Simulation summary

MoTeSe/WSSe van der Waals heterostructure by r²SCAN+rVV10 with HSE06 band edges -> ΔE<sub>c</sub> (top layer relative to the bottom layer) -0.827 eV